{"formula": "Li2CrCl4", "sg": "C2/c", "xc": "hybrid DFT (HSE06)", "sizes of the largest moments within atomic spheres (Cr) [μB]": 3.47}
{"formula": "Fr2P2S6", "sg": "Immm", "xc": "r²SCAN + SOC", "r2SCAN gap with the coupling [eV]": 2.22}
{"formula": "Sr3GeO5", "sg": "P4/ncc", "case": "La_Sr center, growth environment most conducive to this defect, lattice site 4c (0.25, 0.25, -0.01)", "xc": "r²SCAN with HSE06 band edges", "formation energy with Fermi level at valence band top (charge +1) [eV]": -2.53, "formation energy with Fermi level at valence band top (charge -1) [eV]": 5.51}
{"formula": "Ag2Cd3P10", "sg": "R3m", "xc": "DFT (r2SCAN)", "volume [Å³/atom]": 21}
{"formula": "Sc6Au4AlIn", "sg": "I4/mmm", "xc": "PET-OMat-S (machine-learned potential)", "volume [Å³/atom]": 20}
{"formula": "4H-SnS2", "case": "P_S center, 2a (0, 0, 0.12), allowed μ_i giving the lowest defect ΔH_f", "xc": "r²SCAN+rVV10 with HSE06 band edges", "remark": "further charges may be stable", "formation energy with Fermi level at valence band top (charge +3) [eV]": -1.71, "formation energy with Fermi level at valence band top (charge +2) [eV]": -0.41, "formation energy with Fermi level at valence band top (charge +1) [eV]": 0.76, "formation energy with Fermi level at valence band top (charge 0) [eV]": 1.85, "formation energy with Fermi level at valence band top (charge -1) [eV]": 3.05}
{"formula": "FeAlO(PO4)", "sg": "P21/c", "xc": "r²SCAN+U", "elastic constant (C46) [GPa]": 9.4}
{"formula": "Sr2Ni2Ge", "sg": "C2/c", "xc": "DFT (r2SCAN)", "unscreened plasma energy of free electrons [eV]": 2.40, "least unscreened plasma energy over polarisations [eV]": 1.35, "lowest plasmon [eV]": 11.55, "plasmonic quality −ε1/ε2 at 633 nm": 0.12, "sunlight absorbed by an opaque piece [%]": 46, "daylight through a 10 nm film [%]": 36}
{"formula": "Ti6In2N", "sg": "P4/mmm", "xc": "DFT (r2SCAN)", "formation energy [eV/atom]": -0.6}
{"formula": "BiMg2MnO6", "sg": "R3", "xc": "r²SCAN+U", "mean Bader charge (Bi) [e]": 2.15, "mean Bader charge (Mg) [e]": 1.75, "mean Bader charge (Mn) [e]": 2.01, "mean Bader charge (O) [e]": -1.28}
{"formula": "C8H10K4O13", "sg": "C2", "xc": "r²SCAN+rVV10 shifted to the HSE06 gap", "onset of direct absorption at 1 per μm [eV]": 6.43, "calculated onset above band gap [eV]": 0.11, "onset of direct absorption at 10 per μm [eV]": 6.70, "direct absorption at 589 nm [per μm]": 0.00, "efficiency of an ideal solar cell 0.5 μm thick by direct absorption [%]": 0.0}
{"formula": "MgIn4As4Te", "sg": "C2/m", "xc": "r²SCAN+rVV10", "formation energy [eV/atom]": -0.4}
{"formula": "Rb3PdH5", "sg": "P4/mbm", "case": "Va_Pd center", "xc": "r²SCAN with HSE06 band edges", "unpaired electrons (charge +2)": 0.00, "unpaired electrons (charge +1)": 1, "unpaired electrons (charge 0)": 0.00, "unpaired electrons (charge -2)": 0.00}
{"formula": "CuPd2F6", "sg": "P21/c", "xc": "r²SCAN+rVV10", "magnetic moment [μB/atom]": 0.0}
{"formula": "BaLa2Sc2O7", "sg": "P42/mnm", "xc": "DFT (r2SCAN)", "bulk modulus [GPa]": 142}
{"formula": "Cu2HgGeSe2Te2", "sg": "C2", "xc": "DFT (LDA)", "remark": "doubtful: it includes the strain energy of another functional's geometry", "energy relative to the Fmm2 order [meV/atom]": -1.223}
{"formula": "SiS2", "sg": "P21/c", "case": "holes", "xc": "HSE06 + SOC", "highest power factor over relaxation time (300 K) [×10¹⁰ W/(m K² s)]": 20, "highest power factor over relaxation time (600 K) [×10¹⁰ W/(m K² s)]": 34, "highest power factor over relaxation time (900 K) [×10¹⁰ W/(m K² s)]": 37}
{"formula": "Ag3PTe4", "sg": "Pmn21", "xc": "HSE06 + SOC", "undoped carriers of each sign (300 K) [per cm³]": 1.2e+14, "undoped carriers of each sign (600 K) [per cm³]": 1.2e+17, "undoped carriers of each sign (900 K) [per cm³]": 1.9e+18}
{"formula": "Mg4Pd3Ga", "sg": "P4/mmm", "xc": "DFT (r2SCAN)", "electrons per atom (filled shells, Pd 4d)": 9.7, "band centre from the Fermi level (filled shells, Pd 4d) [eV]": -3.25, "electrons per atom (filled shells, Ga 4s)": 1.6, "band centre from the Fermi level (filled shells, Ga 4s) [eV]": -6.03, "electrons per atom (filled shells, Ga 4p)": 2.8, "band centre from the Fermi level (filled shells, Ga 4p) [eV]": -3.02}
{"formula": "Ga4SnC4", "sg": "P63mc", "xc": "DFT (r2SCAN)", "formation energy [eV/atom]": 0.6}
{"formula": "Ba4HfRu3O12", "sg": "R-3m", "xc": "DFT (r2SCAN)", "rms displacement at 298 K (O, c) [Å]": 0.089, "rms displacement at 298 K (O, perpendicular to c) [Å]": 0.090}
{"formula": "La6Gd2O11", "sg": "Pm", "xc": "DFT (r2SCAN)", "largest atomic moment [μB]": 6.88, "magnetisation [T]": 0.00, "lead of parallel spins over the best other order [meV per magnetic atom]": -18}
{"formula": "LiNbO3-type PbZnO3", "case": "n-type carriers", "xc": "r²SCAN + SOC", "remark": "The undoped crystal's own electrons and holes change the coefficient by 10 μV/K or more up to 10¹⁸ per cm³ at 300 K, up to 10¹⁹ at 600 K and up to 10¹⁹ at 900 K, and the second set's often at heavier doping and lower temperature too. Those values hang on the gap, and on giving electrons and holes the same relaxation time. r2SCAN usually makes a gap too narrow. HSE06 gives these bands a gap of 1.19 eV", "Seebeck coefficient at 300 K (doping 1e+18 per cm³) [μV/K]": -264, "Seebeck coefficient at 300 K (doping 1e+19 per cm³) [μV/K]": -108, "Seebeck coefficient at 300 K (doping 1e+20 per cm³) [μV/K]": -29}
{"formula": "Cs3BaMn2F9", "sg": "P-3m1", "xc": "r²SCAN+U", "electron mass (in the ab plane) [m_e]": 0.47, "electron mass (along c) [m_e]": 0.48}
{"formula": "Sc0.25Mg0.75Pd3", "sg": "Pm-3m", "case": "random alloy", "xc": "DFT (r2SCAN)", "mean nearest neighbour distances (Sc–Pd) [Å]": 2.79, "mean nearest neighbour distances (Mg–Pd) [Å]": 2.79}
{"formula": "Ba2AuSb", "sg": "Fm-3m", "case": "holes", "xc": "r²SCAN + SOC", "remark": "The undoped crystal's own electrons and holes change the coefficient by 10 μV/K or more up to 10¹⁹ per cm³ at 900 K, and the second set's often at heavier doping and lower temperature too. Those values hang on the gap, and on giving electrons and holes the same relaxation time. r2SCAN usually makes a gap too narrow. HSE06 gives these bands a gap of 0.90 eV", "highest power factor over relaxation time (with a coefficient of at least 100 microvolt per K, 300 K) [×10¹⁰ W/(m K² s)]": 21}
{"formula": "SrCa3F8", "sg": "Pm-3m", "xc": "r²SCAN shifted to the HSE06 gap", "onset of direct absorption at 10 per μm [eV]": 10.00, "direct absorption at 589 nm [per μm]": 0.00, "efficiency of an ideal solar cell 0.5 μm thick by direct absorption [%]": 0.0}
{"formula": "MgZnC", "sg": "R-3m", "case": "superlattice, 4/4 stacking", "xc": "evGW0@PBEsol", "calculated band gap [eV]": 0.9}
{"formula": "Li2Mg2TlGaO6", "sg": "C2", "case": "(001) plane strained biaxially by -0.75%", "xc": "DFT (r2SCAN)", "static dielectric constant": 19}
{"formula": "I4/mmm Pt2Si(101) on F-43m AlP(110)", "xc": "r²SCAN+rVV10 with HSE06 band edges", "remark": "this method failed a lab check: a barrier's change between two metals on one substrate", "electron barrier [eV]": 0.94, "hole barrier [eV]": 1.32}
{"formula": "Y3ZnIn2", "sg": "P4/mmm", "xc": "DFT (r2SCAN)", "quadrupole coupling size (In) [MHz]": 109, "highest NQR line (In) [MHz]": 18.2}
{"formula": "Rb3KCu4O4", "sg": "Imm2", "xc": "DFT (PBEsol)", "remark": "doubtful", "electron effective mass [m_e]": 1.17}